[PBEsol] InAl2N3 (P3m1, no. 156), P = 3 GPa (remark: without LO-TO splitting): highest-frequency Γ mode without LO–TO splitting = 796 cm-1
[PET-OMat-S (machine-learned potential)] CoRu7 (Fm-3m, no. 225) (remark: without LO-TO splitting): highest-frequency Γ mode without LO–TO splitting = 191 cm-1
[r2SCAN+rVV10] SrPtCl6 (R-3m, no. 166) (remark: has imaginary modes; without LO-TO splitting): highest-frequency Γ mode without LO–TO splitting = 365 cm-1
[PBEsol] BaTiMnSb2O (Pmmm, no. 47) (remark: without LO-TO splitting): highest-frequency Γ mode without LO–TO splitting = 453 cm-1
[PET-OMat-S (machine-learned potential)] Li2ZnGeSe4 (I-42m, no. 121) (remark: without LO-TO splitting): highest-frequency Γ mode without LO–TO splitting = 351 cm-1
[PBEsol] K2Cd2OSe2 (C2/m), -1.5% biaxial strain in the (010) plane (remark: without LO-TO splitting): highest-frequency Γ mode without LO–TO splitting = 581 cm-1
[PBEsol+U] Sc3TiO6 (P-1, no. 2) (remark: without LO-TO splitting): highest-frequency Γ mode without LO–TO splitting = 683 cm-1
[PET-MAD-S 1.6 (machine-learned potential)] RaAlO6I (P312) (remark: without LO-TO splitting): highest-frequency Γ mode without LO–TO splitting = 683 cm-1
[r2SCAN] YNbIr2Sb2 (Pmn21, no. 31) (remark: without LO-TO splitting): highest-frequency Γ mode without LO–TO splitting = 250 cm-1
[MACE-MPA-0 (machine-learned potential)] TaW2Ru2 (I4/mmm, no. 139) (remark: without LO-TO splitting): highest-frequency Γ mode without LO–TO splitting = 171 cm-1
[r2SCAN] SrGaNbO5 (C2/c, no. 15) (remark: has imaginary modes; without LO-TO splitting): highest-frequency Γ mode without LO–TO splitting = 884 cm-1